First-principles data

scheelite-type CaO4W (strained +1.12% in shear between [110] and [001]) was studied in HSE06, where its lowest zone-center optical phonon frequency (negative if imaginary) equals 84.69 1/cm.
Within PBEsol, TiVWSi6 [Fmm2] is found to have a formation energy from the elements of -0.50 eV/atom.
a (100)-oriented Pt6Si5 surface [P21/m, No. 11] (Pt-terminated, with Si and Pt beneath) was studied in r2SCAN, where its direction-averaged surface stress (tensile positive) equals 0.8 N/m.
Within HSE06, BaO8SnV2 [P-3m1, No. 164] is found to have a theoretical bandgap of 4.97 eV.
Within r2SCAN, N4Sm3Ta [C2/c, No. 15] is found to have a density of 10.05 g cm⁻³ and a density of states at the Fermi energy of 0.215 per eV per atom.
Cu2Pd7Zn2 [C2/m, No. 12] was studied in r2SCAN, where its product of resistivity and electron mean free path along the least favourable axis equals 19.8 ×10⁻¹⁶ Ω m².
Within BEEF-vdW, CaO2Zn [P3121, No. 152] is found to have an electron effective mass of 0.40 m0.
H3Li2N2Na [Pm, No. 6] was studied in r2SCAN, where its E_above_hull equals 16 meV per atom, its cohesive energy equals 3.08 eV/atom and its density equals 1.58 g cm⁻³.
B2BaRh3 [P6/mmm, No. 191] was studied in r2SCAN, where its ε_2^inter(3 eV) equals 11 and its ε_2^inter(5 eV) equals 6.7.
Holes in Li4O5Se [C2/c, No. 15] was studied in r2SCAN with spin–orbit coupling, where its Seebeck coefficient (1e+18 cm⁻³ doping, 900 K) equals 824 uV/K, its Seebeck coefficient (1e+19 cm⁻³ doping, 900 K) equals 626 uV/K, its Seebeck coefficient (1e+20 cm⁻³ doping, 900 K) equals 428 uV/K and its Seebeck coefficient (1e+21 cm⁻³ doping, 900 K) equals 232 uV/K.
Within r2SCAN+rVV10, TlUO3Cl [P21/m] is found to have an electron effective mass of 24.00 m0.
Within r2SCAN, AgAu2Mg [I-4m2, No. 119] is found to have an unscreened Drude plasma frequency ħω_p of 8.14 eV, a minimum unscreened ħω_p over polarizations of 7.71 eV, a plasmonic quality factor −ε_1/ε_2 at 633 nm of 2.7, a solar absorptance of an opaque sample of 20 %, a daylight transmittance of a 10 nm film of 50 % and a width of the energy range where the principal components of Re ε differ in sign of 0.00 eV.
B4K2O7 [P-1, No. 2] was studied in r2SCAN+rVV10, where its formation energy from the elements equals -2.60 eV/atom. Experimentally, B4K2O7 (phase not stated) has a formation enthalpy of -796.9 kcal/mol (polycrystal, 298 K, solution calorimetry).
Within r2SCAN, GeLi2O4Zn [Pc, No. 7] is found to have a band gap pressure coefficient of 25.7 meV/GPa, a theoretical volume deformation potential of the band gap a_V of -2.32 eV, a theoretical a_V (lowest direct gap) of -2.32 eV and a B of 90.5 GPa.
Within r2SCAN with HSE06 band edges, hydrogen in an interstitial position (H_i) in CuO8W2Y [P-1, No. 2] (at the allowed chemical potentials that minimize its formation energy) is found to have a midgap formation energy of 1.11 eV.
IrMn2 [C2/m, No. 12] was studied in PET-OMat-S (machine-learned potential), where its isotropic shear modulus μ (Hill approximation) equals 158.1 GPa, its Hill Young's modulus E_H equals 394.4 GPa, its ν (Hill average) equals 0.247, its longitudinal wave velocity of the polycrystalline aggregate equals 5.800 km s⁻¹, its transverse elastic wave velocity in the polycrystal equals 3.361 km s⁻¹ and its Debye temperature from elastic constants equals 485.8 K.